At the DFT (r2SCAN) level, ordered In<sub>0.25</sub>Sc<sub>0.25</sub>Al<sub>0.5</sub>N (#156) (under biaxial strain of +2% in the (10-10) plane, other dimensions fixed) shows a hole mass (harmonic mean over directions) of 0.813 m_e, an energy relative to the unstrained cell of 12.05 meV/atom and a mean in-plane stress, positive in tension of 7.328 GPa.
At the DFT (PBEsol) level, fluorite cadmium difluoride shows a hole mass (harmonic mean over directions) of 2.744 m_e.
According to MS2, Au<sub>3</sub>CsTe<sub>2</sub> (#164) has a hole mass (harmonic mean over directions) of 0.876 m_e.
At the DFT (LDA) level, BiMg<sub>2</sub>BaAs (#12) shows a hole mass (harmonic mean over directions) of 0.174 m_e and an energy of mixing from BaMg2Bi2 and BaMg2As2 in the P-3m1 structure of 22.96 meV/atom.
At the vdW-DF-cx level, Sn<sub>3</sub>SrBa<sub>2</sub>O<sub>9</sub> (#10) (in the Ba<sub>2</sub>SrTi<sub>3</sub>O<sub>9</sub> lattice) (remark: doubtful) shows a hole mass (harmonic mean over directions) of 1.045 m_e.
At the DFT (PBE) level, TiCa<sub>2</sub>SiO<sub>6</sub> (#225) shows a hole mass (harmonic mean over directions) of 1.041 m_e.
At the DFT (LDA) level, zinc telluride (ZnTe) (at p = 0.5 GPa) shows a hole mass (harmonic mean over directions) of 0.186 m_e. When ZnTe (F-43m) at ambient pressure is measured, the hole mass is 0.68 m_e.
According to DFT (PBEsol), beta-trisilicon tetranitride (#176) has a hole mass (harmonic mean over directions) of 0.977 m_e.